Calculated properties

Nb6PbSe8 (space group No. 147) by r²SCAN+rVV10 -> net spin moment 0.00 μB/atom
HfPbS4Tl2 (space group No. 15) by r²SCAN+rVV10 -> net spin moment 0.00 μB/atom
O6SiTi2 (space group No. 43) by r2SCAN -> net spin moment 0.00 μB/atom
F7HSiSr (space group No. 1) by r2SCAN -> net spin moment 0.00 μB/atom
F6LiMg2Na (space group No. 146) by PBEsol -> net spin moment 0.00 μB/atom
Ag3Ga3Hg2Se8 (space group No. 3) by r²SCAN+rVV10 -> net spin moment 0.00 μB/atom
Cd2La4OsY2 (space group No. 71) by r2SCAN -> net spin moment 0.00 μB/atom
HgTaWS4 (space group Amm2) by HSE06 -> net spin moment 0.00 μB/atom
FeI3 (space group No. 148) by r²SCAN+rVV10 -> net spin moment 0.00 μB/atom
La4Ru2U (space group No. 15) by r2SCAN -> net spin moment 0.00 μB/atom
BeCaGe (space group No. 187) by r²SCAN+rVV10 -> net spin moment 0.00 μB/atom
Se3TaZr (space group No. 182) by PBE -> net spin moment 0.00 μB/atom
RhGaGe (space group F-43m) by PBEsol -> net spin moment 0.00 μB/atom
SbAsO4 (space group P21/m) by HSE06 -> net spin moment 0.00 μB/atom
MnAl2O5 (space group C2/c) by r²SCAN+U (remark: the magnetic order is undecided) -> net spin moment 0.38 μB/atom
O7Os2Ta8V2 (space group No. 65) by PBE -> net spin moment 0.00 μB/atom